DFT results

[WC] SrCoNO2 [P4/mmm, no. 123] (remark: another spin order may be lower): magnetic moment = 0.55 μB per formula unit
[r2SCAN+rVV10] radium platinum iodide (RaPtI6) [F-43m, no. 216]: magnetic moment = 0.00 μB per formula unit